Calculated properties

[r2SCAN meta-GGA] Li2Np2VS6 [C2/m]: site moments (Np) = 3.09 μB, site moments (V) = 2.18 μB
[r2SCAN meta-GGA] Y₂IrPtIn₄ [Amm2]: shear modulus = 38.4 GPa, Young's modulus = 102 GPa, Poisson ratio = 0.33, density = 9.69 g/cm³, hydrostatic bulk modulus = 101 GPa, universal anisotropy index = 1.5
[r2SCAN+rVV10] Nb(O₂)F₅ [Imm2]: field gradient Vzz (Nb) = 21.5 ×10²¹ V/m², field gradient's asymmetry (Nb) = 0.01, quadrupole coupling size (Nb) = 166 MHz, highest NQR line (Nb) = 27.7 MHz
[r2SCAN+U+rVV10] RbMn2Cl5 [Cmcm]: rms displacement at 298 K (Rb, a) = 0.123 Å, rms displacement at 298 K (Rb, b) = 0.180 Å, rms displacement at 298 K (Rb, c) = 0.149 Å, rms displacement at 298 K (Mn, a) = 0.137 Å, rms displacement at 298 K (Mn, b) = 0.121 Å, rms displacement at 298 K (Mn, c) = 0.117 Å
[r2SCAN shifted to the HSE06 gap + SOC] YAtCl₂ [C2/m]: refractive index at long wavelengths = 1.94, electronic permittivity = 3.78, refractive index at 589 nm = 2.02, birefringence at long wavelengths = 0.150, birefringence at 589 nm = 0.191, Abbe number = 16
[r2SCAN meta-GGA] BaBeF₄ (barium tetrafluoroberyllate) [Pnma], (100)-oriented surface, Ba termination above F, from the bulk band edges: surface electron affinity = -1.48 eV
[r2SCAN meta-GGA] LiCm₂HO₃ [Immm]: mean Bader basin volume (Li) = 2.5 Å³, mean Bader basin volume (Cm) = 16.4 Å³, mean Bader basin volume (O) = 12.3 Å³, mean Bader basin volume (H) = 6.9 Å³
[r2SCAN+rVV10] Ag2SnSe3 [Imm2]: nearest neighbours (Sn–Se) = 2.51 Å, nearest neighbours (Ag–Se) = 2.61 Å